Simulation summary

[r²SCAN] CdZnS2 in No. 26: volume of the conventional unit cell (8 atoms) = 178.6 Å³
[r²SCAN+rVV10] Ba2PdH4 in Pnma: volume of the conventional unit cell (Z = 4) = 490.3 Å³
[WC] Hf3TiGe2 in No. 42: volume of the conventional unit cell (24 atoms) = 437.6 Å³
[LAK] Pt2CuAl in Pmmm: volume of the conventional unit cell = 56.77 Å³, number of formula units Z = 1
[r²SCAN] KSr2SbI2 in No. 164: volume of the conventional unit cell = 248.9 Å³, number of atoms in the cell = 6
[PBE+D3(BJ)] InAs in P63/mmc: volume of the conventional unit cell = 92.43 Å³, number of atoms in the cell = 4, volume per atom = 23.11 Å³
[PBE+D3(BJ)] chalcopyrite LiInTe2: volume of the conventional unit cell (16 atoms) = 512.5 Å³
[GGA-PBEsol] Ga2Al2PSb3 in No. 8: volume of the conventional unit cell = 423.4 Å³, number of formula units Z = 2
[GGA-PBE] Hf3Ti5N8 in No. 47: volume of the conventional unit cell = 168.4 Å³, number of formula units Z = 1, volume per atom = 10.53 Å³
[r²SCAN] Ca2LaMg5 in I4/mmm: volume of the conventional unit cell = 462.2 Å³, number of formula units Z = 2, volume per atom = 28.89 Å³
[GGA-PBEsol] CaCu2P2 in I4/mmm: volume of the conventional unit cell = 151.9 Å³, number of formula units Z = 2
[GGA-PBEsol] InAl2NAsP in No. 6: volume of the conventional unit cell (12 atoms) = 231.6 Å³
[GGA-PBEsol] YNi2Zn3 in No. 191: volume of the conventional unit cell (6 atoms) = 88.62 Å³
[MS0] HfOTe in No. 129: volume of the conventional unit cell = 122.7 Å³, number of formula units Z = 2
[r²SCAN] Y4Au3Zn in No. 123: volume of the conventional unit cell (8 atoms) = 183.4 Å³, volume per atom = 22.92 Å³
[r²SCAN] Cr2Ir3Pt3 in No. 69: volume of the conventional unit cell (Z = 4) = 455.7 Å³, volume per atom = 14.24 Å³
[GGA-PBEsol] Li3TaO4 in No. 31: volume of the conventional unit cell (Z = 2) = 177.9 Å³, volume per atom = 11.12 Å³
[GGA-PBEsol] 6H-SiC: volume of the conventional unit cell = 124.0 Å³, number of atoms in the cell = 12
[r²SCAN] Lu3HfN4 in No. 166: volume of the conventional unit cell (hexagonal axes, Z = 3) = 305.8 Å³, volume per atom = 12.74 Å³
[GGA-PBEsol] TaIr5Al4 in No. 123: volume of the conventional unit cell (10 atoms) = 137.9 Å³, volume per atom = 13.79 Å³
[GGA-PBEsol] Cs2H4AsPO8 in No. 5: volume of the conventional unit cell = 481.1 Å³, number of formula units Z = 2
[GGA-PBE] CsHSO3 in No. 160: volume of the conventional unit cell (hexagonal axes) = 345.8 Å³, number of formula units Z = 3, volume per atom = 19.21 Å³
[r²SCAN] W3Ni2Ir2 in Cmmm: volume of the conventional unit cell (14 atoms) = 191.8 Å³
[r²SCAN+rVV10] Y12Sn4SiS28 in No. 1: volume of the conventional unit cell (45 atoms) = 987.8 Å³
[DFT-LDA] wurtzite GaAs in P63mc: volume of the conventional unit cell = 88.78 Å³, number of formula units Z = 2, volume per atom = 22.19 Å³
[GGA-PBEsol] Ta2NbW2Mo4 in No. 12: volume of the conventional unit cell = 289.6 Å³, number of formula units Z = 2
[GGA-PBE] Ge3Si in No. 156: volume of the conventional unit cell = 184.6 Å³, number of formula units Z = 2
[r²SCAN] Hf2ZrSe4 in No. 1: volume of the conventional unit cell (Z = 1) = 155.0 Å³, volume per atom = 22.14 Å³
[DFT-LDA] InGa3As2Sb2 in No. 160: volume of the conventional unit cell (hexagonal axes) = 633.2 Å³, number of formula units Z = 3
[r²SCAN+rVV10] Rb3Pm2HoTe6 in C2/m: volume of the conventional unit cell = 904.3 Å³, number of formula units Z = 2
[r²SCAN+SOC] NaSrAs in F-43m: volume of the conventional unit cell (Z = 4) = 372.9 Å³, volume per atom = 31.07 Å³
[GGA-PBEsol] BeCuAgGeTe4 in I-4: volume of the conventional unit cell = 424.6 Å³, number of formula units Z = 2